[DFT-r2SCAN] AlSrNaF6 [Pna21]: mean Bader charge on sodium atoms = 0.91 e, mean Bader charge on strontium atoms = 1.76 e, mean Bader charge on aluminum atoms = 2.63 e, mean Bader charge on fluorine atoms = -0.88 e
[r²SCAN+rVV10] HgFr2I4 [P21/m]: mean Bader charge on francium atoms = 0.84 e, mean Bader charge on mercury atoms = 0.40 e, mean Bader charge on iodine atoms = -0.52 e